Simulation summary

C1 N2 Zr8 (C2/m, #12); DFT (r2SCAN); energy above the hull (EAH): 80 meV atom⁻¹; cohesion energy: 6.58 eV atom⁻¹; density of states at the Fermi level: 0.42 per eV per atom; bare linear specific-heat coefficient γb: 11.0 mJ/(mol K²); ρ_calc: 6.45 g/cm3
Co2 Fe1 (C2/c, #15), -1.2% uniaxial strain parallel to [010]; PBEsol+DMFT; electronic heat capacity coefficient: 31.41 mJ/(mol K²)
RhCo2Ni8 (C2/m); PBEsol+DMFT; electronic heat capacity coefficient: 185.8 mJ/(mol K²)
Sb1 Te1 (P3̄m1, #164); r²SCAN+rVV10; energy above the hull (EAH): 2 meV atom⁻¹; cohesion energy: 2.76 eV atom⁻¹; density of states at the Fermi level: 0.018 per eV per atom; bare linear specific-heat coefficient γb: 0.08 mJ/(mol K²); ρ_calc: 6.39 g/cm3; ΔEf with SOC: -0.100 eV atom⁻¹
Cm₃Ta₂N₆ (I4/mmm, #139); DFT (r2SCAN); energy above the hull (EAH): 11 meV atom⁻¹; cohesion energy: 6.59 eV atom⁻¹; density of states at the Fermi level: 0.10 per eV per atom; bare linear specific-heat coefficient γb: 0.29 ×10⁻⁴ k_B/K per atom; ρ_calc: 12.54 g/cm3; total magnetization: 0.00 μB per formula unit
La4 N5 Ti1 (I4, #79); DFT (r2SCAN); energy above the hull (EAH): 102 meV atom⁻¹; cohesion energy: 5.95 eV atom⁻¹; density of states at the Fermi level: 0.22 per eV per atom; bare linear specific-heat coefficient γb: 5.3 mJ/(mol K²); ρ_calc: 6.67 g/cm3
LaNiO2 (P4/mmm); PBEsol+DMFT; electronic heat capacity coefficient: 30.736 mJ/(mol K²)
Pb-substituted Au₅Sn (2 of 4 Sn sites); DFT (r2SCAN) (remark: it fails the test of stability); relative volume change upon formation from the pure elements: 0.154 %; ΔfH: 0.00273 eV/atom; energy relative to competing phases: 0.051 eV/atom
Mg8In3 (C2/m); DFT (r2SCAN); energy above the hull (EAH): 18 meV atom⁻¹; cohesion energy: 2.00 eV atom⁻¹; density of states at the Fermi level: 0.37 per eV per atom; bare linear specific-heat coefficient γb: 9.7 mJ/(mol K²); ρ_calc: 3.63 g/cm3
Al1 C2 Zr4 (Cmcm, #63); DFT (r2SCAN); energy above the hull (EAH): 62 meV atom⁻¹; cohesion energy: 6.67 eV atom⁻¹; density of states at the Fermi level: 0.45 per eV per atom; bare linear specific-heat coefficient γb: 7.49 mJ/(mol K²); ρ_calc: 5.89 g/cm3
Al1 In1 O6 Zn3 (R3m, #160); first-order quasi-harmonic phonons in HSE06 (with r²SCAN's k-mesh correction); HSE06-calculated bulk modulus in the Reuss approximation at T = 300 K: 162.7 GPa; HSE06 direction-averaged linear CTE at 300 K: 5.5 10⁻⁶/K; mode-averaged Gruneisen parameter ⟨γ⟩ from HSE06 at T = 300 K: 0.99; isobaric molar heat capacity at 300 K using the HSE06 hybrid functional: 211 J/(mol K); HSE06 thermal pressure coefficient at 300 K: 2.71 MPa/K; quasi-harmonic atomic volume at 300 K (HSE06): 11.59 Å³/atom
Ba3 Cr1 N3 (P6₃/m, #176); DFT (r2SCAN); heat capacity at constant volume (50 K): 53.2 J/(mol K); heat capacity at constant volume (100 K): 95.2 J/(mol K); heat capacity at constant volume (200 K): 130.9 J/(mol K); heat capacity at constant volume (298 K): 147.0 J/(mol K); heat capacity at constant volume (600 K): 165.2 J/(mol K); heat capacity at constant volume (1000 K): 170.8 J/(mol K)